First-principles data

bismuth oxysulfide (Bi2O2S) [I4/mmm], free holes by r²SCAN + SOC (remark: The undoped crystal's own electrons and holes change the coefficient by 10 μV/K or more up to 10¹⁹ per cm³ at 900 K, and the second set's often at heavier doping and lower temperature too. Those values hang on the gap, and on giving electrons and holes the same relaxation time. r2SCAN usually makes a gap too narrow. HSE06 gives these bands a gap of 1.27 eV) → highest power factor over relaxation time (300 K) 130 ×10¹⁰ W/(m K² s), highest power factor over relaxation time (600 K) 180 ×10¹⁰ W/(m K² s), highest power factor over relaxation time (900 K) 200 ×10¹⁰ W/(m K² s)
SnAu3P7 [P21/m], conduction electrons by HSE06 + SOC → highest power factor over relaxation time (with a coefficient of at least 100 microvolt per K, 600 K) 13 ×10¹⁰ W/(m K² s), highest power factor over relaxation time (with a coefficient of at least 100 microvolt per K, 900 K) 27 ×10¹⁰ W/(m K² s)
PdCoP [P4/nmm], conduction electrons by r²SCAN + SOC (remark: The undoped crystal's own electrons and holes change the coefficient by 10 μV/K or more up to 10²¹ per cm³ at 300 K, up to 10²¹ at 600 K and up to 10²¹ at 900 K, and the second set's often at heavier doping and lower temperature too. Those values hang on the overlap, and on giving electrons and holes the same relaxation time. r2SCAN can close a real gap. HSE06 gives these bands no gap) → highest power factor over relaxation time (300 K) 14 ×10¹⁰ W/(m K² s), highest power factor over relaxation time (600 K) 31 ×10¹⁰ W/(m K² s), highest power factor over relaxation time (900 K) 32 ×10¹⁰ W/(m K² s)
strontium gallium tantalate (Sr2GaTaO6) [I4/m], conduction electrons by r²SCAN + SOC → highest power factor over relaxation time (with a coefficient of at least 100 microvolt per K, 300 K) 11 ×10¹⁰ W/(m K² s)
NaAl(CO3)(OH)2 [Imma], holes by r²SCAN + SOC (remark: The holes are so heavy that they may hop rather than move in bands, which the calculation assumes) → highest power factor over relaxation time (300 K) 10 ×10¹⁰ W/(m K² s), highest power factor over relaxation time (600 K) 11 ×10¹⁰ W/(m K² s), highest power factor over relaxation time (900 K) 9.0 ×10¹⁰ W/(m K² s)
BeAg2SiTe4 [I-4], conduction electrons by r²SCAN + SOC → highest power factor over relaxation time (300 K) 5.2 ×10¹⁰ W/(m K² s), highest power factor over relaxation time (600 K) 16 ×10¹⁰ W/(m K² s), highest power factor over relaxation time (900 K) 27 ×10¹⁰ W/(m K² s)
rubidium difluorophosphate (RbPO2F2) [Pnma], conduction electrons by r²SCAN + SOC → highest power factor over relaxation time (300 K) 3.1 ×10¹⁰ W/(m K² s), highest power factor over relaxation time (600 K) 8.5 ×10¹⁰ W/(m K² s), highest power factor over relaxation time (900 K) 16 ×10¹⁰ W/(m K² s)
In2ZnSe2S2 [P1], free holes by HSE06 + SOC → highest power factor over relaxation time (with a coefficient of at least 100 microvolt per K, 300 K) 6.0 ×10¹⁰ W/(m K² s)
La2OTe2 [Ibam], holes by HSE06 + SOC → highest power factor over relaxation time (with a coefficient of at least 100 microvolt per K, 600 K) 7.8 ×10¹⁰ W/(m K² s)
CaLa2PdO6 [P21/c], holes by r²SCAN + SOC → highest power factor over relaxation time (300 K) 11 ×10¹⁰ W/(m K² s), highest power factor over relaxation time (600 K) 14 ×10¹⁰ W/(m K² s), highest power factor over relaxation time (900 K) 14 ×10¹⁰ W/(m K² s)
RuPSe [P21/c], conduction electrons by r²SCAN + SOC (remark: The undoped crystal's own electrons and holes change the coefficient by 10 μV/K or more up to 10¹⁹ per cm³ at 600 K and up to 10²⁰ at 900 K, and the second set's often at heavier doping and lower temperature too. Those values, of which some even have their sign reversed, hang on the gap, and on giving electrons and holes the same relaxation time. r2SCAN usually makes a gap too narrow. HSE06 gives these bands a gap of 0.81 eV) → highest power factor over relaxation time (300 K) 6.9 ×10¹⁰ W/(m K² s), highest power factor over relaxation time (600 K) 21 ×10¹⁰ W/(m K² s), highest power factor over relaxation time (900 K) 39 ×10¹⁰ W/(m K² s)
barium gallate (BaGa2O4) [Ama2], conduction electrons by HSE06 + SOC → highest power factor over relaxation time (600 K) 7.1 ×10¹⁰ W/(m K² s), highest power factor over relaxation time (900 K) 13 ×10¹⁰ W/(m K² s)
C10H8CdN2O4S [P-421m], holes by r²SCAN + SOC → highest power factor over relaxation time (300 K) 8.0 ×10¹⁰ W/(m K² s), highest power factor over relaxation time (600 K) 11 ×10¹⁰ W/(m K² s), highest power factor over relaxation time (900 K) 12 ×10¹⁰ W/(m K² s)
potassium carbodiimide (K2CN2) [C2/m], conduction electrons by r²SCAN + SOC → highest power factor over relaxation time (300 K) 3.6 ×10¹⁰ W/(m K² s), highest power factor over relaxation time (600 K) 9.9 ×10¹⁰ W/(m K² s), highest power factor over relaxation time (900 K) 18 ×10¹⁰ W/(m K² s)
Zn7CaO8 [P3m1], free holes by HSE06 + SOC → highest power factor over relaxation time (300 K) 16 ×10¹⁰ W/(m K² s), highest power factor over relaxation time (600 K) 36 ×10¹⁰ W/(m K² s), highest power factor over relaxation time (900 K) 45 ×10¹⁰ W/(m K² s)
ZrCa6O8 [Fm-3m], conduction electrons by HSE06 + SOC → highest power factor over relaxation time (300 K) 12 ×10¹⁰ W/(m K² s), highest power factor over relaxation time (600 K) 32 ×10¹⁰ W/(m K² s), highest power factor over relaxation time (900 K) 57 ×10¹⁰ W/(m K² s)
BaMo4O16P2 [I-42m], free holes by HSE06 + SOC → highest power factor over relaxation time (300 K) 8.7 ×10¹⁰ W/(m K² s), highest power factor over relaxation time (600 K) 13 ×10¹⁰ W/(m K² s), highest power factor over relaxation time (900 K) 14 ×10¹⁰ W/(m K² s)
potassium hexachlorotellurate (K2TeCl6) [P21/c], free holes by r²SCAN + SOC → highest power factor over relaxation time (300 K) 11 ×10¹⁰ W/(m K² s), highest power factor over relaxation time (600 K) 14 ×10¹⁰ W/(m K² s), highest power factor over relaxation time (900 K) 14 ×10¹⁰ W/(m K² s)
niobium dioxide (NbO2) [P21/c], free holes by r²SCAN + SOC (remark: The undoped crystal's own electrons and holes change the coefficient by 10 μV/K or more up to 10¹⁸ per cm³ at 300 K, up to 10²⁰ at 600 K and up to 10²¹ at 900 K, and the second set's often at heavier doping and lower temperature too. Those values, of which some even have their sign reversed, hang on the gap, and on giving electrons and holes the same relaxation time. r2SCAN usually makes a gap too narrow. HSE06 gives these bands a gap of 0.99 eV) → highest power factor over relaxation time (300 K) 13 ×10¹⁰ W/(m K² s), highest power factor over relaxation time (600 K) 19 ×10¹⁰ W/(m K² s), highest power factor over relaxation time (900 K) 13 ×10¹⁰ W/(m K² s)
AuSr2As [Fm-3m], free holes by HSE06 + SOC → highest power factor over relaxation time (with a coefficient of at least 100 microvolt per K, 300 K) 14 ×10¹⁰ W/(m K² s), highest power factor over relaxation time (with a coefficient of at least 100 microvolt per K, 600 K) 68 ×10¹⁰ W/(m K² s)
Sn2MgLa [I-42m], free holes by r²SCAN + SOC (remark: The undoped crystal's own electrons and holes change the coefficient by 10 μV/K or more up to 10²¹ per cm³ at 300 K, up to 10²¹ at 600 K and up to 10²¹ at 900 K, and the second set's often at heavier doping and lower temperature too. Those values hang on the overlap, and on giving electrons and holes the same relaxation time. r2SCAN can close a real gap. HSE06 gives these bands no gap) → highest power factor over relaxation time (300 K) 1.4 ×10¹⁰ W/(m K² s), highest power factor over relaxation time (600 K) 4.4 ×10¹⁰ W/(m K² s), highest power factor over relaxation time (900 K) 6.2 ×10¹⁰ W/(m K² s)
Al2Si4O12 [P-1], free holes by r²SCAN + SOC (remark: The holes are so heavy that they may hop rather than move in bands, which the calculation assumes) → highest power factor over relaxation time (300 K) 0.31 ×10¹⁰ W/(m K² s), highest power factor over relaxation time (600 K) 0.16 ×10¹⁰ W/(m K² s), highest power factor over relaxation time (900 K) 0.11 ×10¹⁰ W/(m K² s)
ZnK3H5 [I4/mcm], conduction electrons by HSE06 + SOC → highest power factor over relaxation time (300 K) 12 ×10¹⁰ W/(m K² s), highest power factor over relaxation time (600 K) 33 ×10¹⁰ W/(m K² s), highest power factor over relaxation time (900 K) 58 ×10¹⁰ W/(m K² s)
LaZr3F15 [R3m], holes by HSE06 + SOC (remark: The holes are so heavy that they may hop rather than move in bands, which the calculation assumes) → highest power factor over relaxation time (300 K) 2.7 ×10¹⁰ W/(m K² s), highest power factor over relaxation time (600 K) 2.9 ×10¹⁰ W/(m K² s), highest power factor over relaxation time (900 K) 2.8 ×10¹⁰ W/(m K² s)